Simulation summary

r2SCAN+rVV10 run on darapskite (Na3(NO3)(SO4)·H2O) finished: conventional cell volume = 357.3 Å³, number of formula units Z = 2
r²SCAN run on magnesium cadmium zinc telluride (Mg2CdZnTe4) [Pmm2, no. 25] finished: volume of the unit cell = 262.2 Å³, number of formula units Z = 1
GGA-PBEsol run on intermetallic TaVPt2 [P4/mmm, no. 123] finished: cell volume = 177.8 Å³, number of formula units Z = 3
MACE-MPA-0 (machine-learned potential) run on FeRh4ZnSn2 [P4/mmm] (remark: not the ground state) finished: cell volume (8 atoms) = 122.9 Å³, volume per atom = 15.37 Å³